Calculated properties

crystal; space group; system; theory; remark; result
BaRuGa2Al; No. 123; -; r²SCAN; -; "reflectance at 450 nm 43 %; reflectance at 550 nm 45 %; reflectance at 633 nm 42 %; reflectance at 650 nm 42 %"
Cu3GaO3; No. 1; -; r²SCAN; -; net magnetic moment μ 0.0 μB/atom
C24H28Nd2O26; No. 2; -; r2SCAN+rVV10; -; cell volume per atom 9 Å³/atom
Sr7Ir4O19; No. 2; -; r²SCAN; -; "occupation n_5d per Ir atom 6.0; iridium 5d band centre (filled states only, valence band top at zero) -5.18 eV; occupation n_2p per O atom 5.0; oxygen 2p band centre (filled states only, valence band top at zero) -3.04 eV"
CSe2; No. 136; under 6 GPa; GLLB-SC; -; electron effective mass m* 0.53 mₑ
La2NI2F; No. 72; -; r2SCAN+rVV10; -; "abs(CQ) for N 0.393 MHz; highest NQR transition frequency for N 0.365 MHz; iodine electric field gradient (Vzz) -5.05 ×10²¹ V/m²; quadrupole asymmetry parameter for iodine 0.41; abs(CQ) for I 84.0 MHz; highest NQR transition frequency for I 24.4 MHz"
Ba3Sb2O6; No. 2; -; HSE06; -; "calculated direct band gap 3.81 eV; calculated Eg (with SOC) 3.78 eV; calculated smallest direct gap including spin–orbit coupling (SOC) 3.81 eV"
Ba2NiSb2; No. 72; -; r2SCAN+rVV10; -; "occupation n_5p per Sb atom 4.5; EF-referenced center of mass of the occupied Sb 5p partial DOS -2.07 eV"
Mn4RuCo3; Pmmm; Zn substituting for Co (site 1 of 2), 1 in 12; PBEsol; -; "D(E) averaged from about 0.4 eV below to about 0.4 eV above EF 0.899 states/eV per atom; spin polarisation in the vicinity of the Fermi level 65.94 %; net spin magnetic moment per cell 58.86 μ_B; maximum spin magnetic moment on a single atom 2.775 μ_B"
BaHgAsH; P4/nmm; -1% biaxial strain in the (001) plane; r²SCAN; without LO-TO splitting; top zone-centre optical mode 776 cm-1
two-layer pseudowollastonite (CaSiO3); -; -; Boltzmann equation in the hybrid HSE06; -; HSE06 average phonon linewidth-to-frequency ratio at 300 K 11.1 %
BaCO3; Pmmn; interstitial Cu, in the growth that favours it most; r2SCAN with HSE06 band edges; further charges may be stable; energy of defect formation with the Fermi level at the gap centre 3.65 eV
Ac5Nb2O12; No. 12; -; r²SCAN; -; "E_above_hull 8 meV/atom; E_coh 6.88 eV/atom; mass per unit volume 7.77 g/cm3; ΔHf (incl. SOC) -3.474 eV/atom"
CsGdMnTe3; No. 63; -; r2SCAN+rVV10 shifted to the HSE06 gap; -; "calculated onset energy in excess of the band gap Eg 0.22 eV; lowest photon energy with direct absorption coefficient α_dir ≥ 10 μm⁻¹ 2.60 eV; coefficient of direct absorption for 589 nm light 0.00 per μm; ideal PCE at 0.5 μm absorber thickness (direct transitions only) 12.3 %"
CaTi2Pt2; No. 139; -; PBEsol+DMFT; -; "largest long-lived d-shell local moment in the paramagnetic state 0.129 μ_B; maximum equal-time d-shell moment 1.637 μ_B; quasiparticle mass renormalization 1.128"
TlMgInI2Br4; C2; -; r²SCAN; -; electron effective mass m* 0.86 mₑ
C6H4N6Se2; P-1; -; r2SCAN+D4; -; enthalpy of formation 0.2 eV/atom
PtSe; No. 166; -; r2SCAN+rVV10; -; "elastic constant C13 41.81 GPa; elastic constant C33 74.34 GPa; elastic constant C44 24.82 GPa; isotropic Poisson ratio (VRH) 0.313"
Ti2Ni8IrPtAl4; No. 47; -; r²SCAN; -; "mass per unit volume 8.98 g/cm3; energy relative to the most stable decomposition products 106 meV/atom; E_coh 5.18 eV/atom; electronic density of states at the Fermi level N(EF) 0.28 per eV per atom"
Hf4ZrS10; No. 12; freestanding sheet, N = 2 layers; HSE06+D3; -; energy of cleavage 0.3 J m⁻²
Pd7ZnSb2As2; I4/mmm; -; r²SCAN; -; "ωp 4.28 eV; √⟨v_F²⟩ 5.90 ×10⁵ m/s; ρλ 17.2 ×10⁻¹⁶ Ω m²; lowest plasma frequency ωp 2.72 eV; maximum Drude plasma frequency 4.87 eV; product of resistivity and electron mean free path along the most favourable axis 13.5 ×10⁻¹⁶ Ω m²"
ZnSb2F12; P-1; -; r2SCAN+rVV10; -; "phonon cut-off frequency ν_max 724 cm-1; highest LO phonon frequency at Γ 724 cm-1; centroid of the phonon DOS 308 cm-1; Debye temperature ΘD based on the mean phonon frequency ⟨ω⟩ 591 K; largest phonon band gap 119 cm-1; zero-point vibrational energy (ZPVE) 57.3 meV/atom"
LiInTe2; I-42d; -; r2SCAN+rVV10; -; phonon thermal conductivity κph in the direction where it is highest, from the Boltzmann equation with r2SCAN at 300 K 5.28 W m-1 K-1
YRh2GaGe; I4mm; -; r²SCAN; -; worst-axis resistivity scaling figure of merit ρ0 × λ 20.1 ×10⁻¹⁶ Ω m²
K3Nb(O2)4; No. 121; conduction-band electrons; r2SCAN + spin-orbit coupling; -; "thermoelectric power (TEP) at 600 K with doping of 1e+18 per cubic centimetre -713 uV/K; thermoelectric power (TEP) at 600 K with doping of 1e+19 per cubic centimetre -515 uV/K; thermoelectric power (TEP) at 600 K with doping of 1e+20 per cubic centimetre -318 uV/K; thermoelectric power (TEP) at 600 K with doping of 1e+21 per cubic centimetre -129 uV/K"
CaCrNb2N4; No. 63; -; r²SCAN; -; "ωp 2.78 eV; √⟨v_F²⟩ 3.57 ×10⁵ m/s; ρλ 25.1 ×10⁻¹⁶ Ω m²; lowest plasma frequency ωp 0.92 eV; maximum Drude plasma frequency 3.86 eV; product of resistivity and electron mean free path along the most favourable axis 14.0 ×10⁻¹⁶ Ω m²"
Cs3PuO4(OH)2·3H2O; No. 15; -; r²SCAN; -; "O rms displacement from equilibrium along a, ⟨u_a²⟩^(1/2), at 298 K 0.157 Å; rms displacement of O along the b axis at 298 K 0.161 Å; root-mean-square displacement of oxygen along the c axis at 298 K 0.155 Å; H rms displacement from equilibrium along a, ⟨u_a²⟩^(1/2), at 298 K 0.186 Å; rms displacement of H along the b axis at 298 K 0.204 Å; root-mean-square displacement of hydrogen along the c axis at 298 K 0.182 Å"
Mg2Bi; No. 139; -; r²SCAN; -; worst-axis resistivity scaling figure of merit ρ0 × λ 38.3 ×10⁻¹⁶ Ω m²
Cr2B; No. 12; -; r²SCAN; -; enthalpy of formation -0.2 eV/atom
NaSeO2Cl; No. 11; -; r²SCAN; -; "E_above_hull 63 meV/atom; E_coh 3.32 eV/atom; mass per unit volume 3.31 g/cm3"
Pb5Zr4TiO15; No. 8; substitutional N impurity at the O site, on the 2a site, fractional coordinates 0.4, 0, 0.42; r2SCAN with HSE06 band edges; -; "ε(+3/+2) − Ev 1.17 eV; Ec − ε(+3/+2) 2.82 eV; ε(0/-1) − Ev 1.24 eV; Ec − ε(0/-1) 2.75 eV"
Mg2Mn3ScS8; No. 12; -; r²SCAN; -; "ωp 1.05 eV; √⟨v_F²⟩ 1.97 ×10⁵ m/s; ρλ 99.4 ×10⁻¹⁶ Ω m²; lowest plasma frequency ωp 0.84 eV; maximum Drude plasma frequency 1.21 eV; product of resistivity and electron mean free path along the most favourable axis 68.9 ×10⁻¹⁶ Ω m²"